{"formula": "hexagonal molybdenum phosphide", "xc": "revPBE", "unit-cell volume [Å³]": 29.48, "number of atoms in the cell": 2, "volume per atom [Å³]": 14.74}
{"formula": "CsRbPt", "sg": "P63/mmc, hexagonal", "xc": "GGA-PBE", "unit cell volume [Å³]": 229.0, "number of formula units Z": 2, "volume per atom [Å³]": 38.17}
{"formula": "ZrNBr", "sg": "Pmmn", "xc": "PBE+D3(BJ)", "unit cell volume (Z = 2) [Å³]": 128.3, "volume per atom [Å³]": 21.38}
{"formula": "Y(SeO3)F", "sg": "P21/c, monoclinic", "xc": "r²SCAN", "cell volume (Z = 4) [Å³]": 323.5, "volume per atom [Å³]": 13.48}
{"formula": "HgBeTe2", "sg": "I-42d, tetragonal", "xc": "r²SCAN", "volume of the unit cell (16 atoms) [Å³]": 450.7}
{"formula": "Cd2Ti3O8", "sg": "R-3m, rhombohedral", "xc": "r²SCAN", "cell volume V (hexagonal axes, Z = 3) [Å³]": 499.5}
{"formula": "ZnIn2Ga2O7", "sg": "P63mc, hexagonal", "xc": "r²SCAN", "unit cell volume [Å³]": 278.2, "number of atoms in the cell": 24}
{"formula": "ScCo4Cu", "sg": "F-43m, cubic", "xc": "r²SCAN", "volume of the conventional unit cell [Å³]": 304.3, "number of atoms in the cell": 24}